DFT results

Y2NiRh3Ga4 (space group P-4m2) / r²SCAN / reflectance (450 nm) 55 % / reflectance (550 nm) 55 % / reflectance (633 nm) 56 % / reflectance (650 nm) 57 %
WMoNiB2 (space group Imm2) / r²SCAN / reflectance (450 nm) 50 % / reflectance (550 nm) 54 % / reflectance (633 nm) 55 % / reflectance (650 nm) 55 %
Hf3NbAl2C2 (space group P3m1) / r²SCAN / reflectance (450 nm) 44 % / reflectance (550 nm) 45 % / reflectance (633 nm) 47 % / reflectance (650 nm) 47 %
Sr3Pd2Ag2Ge4 (space group Immm) / r²SCAN / reflectance (450 nm) 43 % / reflectance (550 nm) 49 % / reflectance (633 nm) 45 % / reflectance (650 nm) 46 %
TiPt5Zn2 (space group I4/mmm) / r²SCAN / reflectance (450 nm) 60 % / reflectance (550 nm) 62 % / reflectance (633 nm) 65 % / reflectance (650 nm) 65 %
SnTe (space group P63/mmc) / r2SCAN+rVV10 / reflectance (450 nm) 65 % / reflectance (550 nm) 65 % / reflectance (633 nm) 61 % / reflectance (650 nm) 61 %
AuSn5As4 (space group I4/mmm) / r²SCAN / reflectance (450 nm) 77 % / reflectance (550 nm) 75 % / reflectance (633 nm) 72 % / reflectance (650 nm) 72 %
La3GeN (space group P4/mbm) / r2SCAN+rVV10 / reflectance (450 nm) 44 % / reflectance (550 nm) 44 % / reflectance (633 nm) 42 % / reflectance (650 nm) 42 %
Pd3Au2Bi (space group P-3m1) / r²SCAN / reflectance (450 nm) 54 % / reflectance (550 nm) 56 % / reflectance (633 nm) 53 % / reflectance (650 nm) 53 %
Ca8RhSn2 (space group C2/m) / r²SCAN / reflectance (450 nm) 50 % / reflectance (550 nm) 49 % / reflectance (633 nm) 49 % / reflectance (650 nm) 49 %
Y2AuO4 (space group I4/mmm) / r²SCAN / reflectance (450 nm) 10 % / reflectance (550 nm) 5 % / reflectance (633 nm) 51 % / reflectance (650 nm) 55 %
Zr4GaC2S (space group P-6m2) / r²SCAN / reflectance (450 nm) 42 % / reflectance (550 nm) 44 % / reflectance (633 nm) 46 % / reflectance (650 nm) 47 %
HfZrFeCu (space group F-43m) / r²SCAN / reflectance (450 nm) 43 % / reflectance (550 nm) 47 % / reflectance (633 nm) 50 % / reflectance (650 nm) 50 %
Y2NiGa7 (space group P4mm) / r²SCAN / reflectance (450 nm) 60 % / reflectance (550 nm) 62 % / reflectance (633 nm) 62 % / reflectance (650 nm) 63 %
Ba2In2Sn7 (space group C2/m) / r²SCAN / reflectance (450 nm) 60 % / reflectance (550 nm) 58 % / reflectance (633 nm) 59 % / reflectance (650 nm) 59 %
Ti2TaRu (space group P4/mmm) / r²SCAN / reflectance (450 nm) 59 % / reflectance (550 nm) 53 % / reflectance (633 nm) 55 % / reflectance (650 nm) 55 %